Calculated properties

| Crystal | Symmetry | Functional | Lowest Γ-point phonon frequency excluding acoustic modes (imaginary reported as negative) [1/cm] |
|---|---|---|---|
| tetragonal AlHg2LiSe4 | I-4 | r2SCAN | 29.39 |